Simulation summary

Crystal; Space group; Method; Result
cubic CdUF6; Fm-3m; r2SCAN+U shifted to the HSE06 gap; "direct-transition absorption onset at α = 10 × 10⁴ cm⁻¹ 7.14 eV; coefficient of direct absorption for 589 nm light 0.00 per μm; ideal solar cell efficiency for a 0.5 μm thick absorber with direct absorption only 0.1 %"
trigonal BiScSbO6; P-31c; DFT-r2SCAN; "Im ε_inter at ħω = 0.5 eV 0.41; Im ε_inter at ħω = 0.75 eV 0.05; Im ε_inter at ħω = 1 eV 0.50; Im ε_inter at ħω = 1.25 eV 1.4; Im ε_inter at ħω = 1.5 eV 1.3; Im ε_inter at ħω = 2 eV 1.9"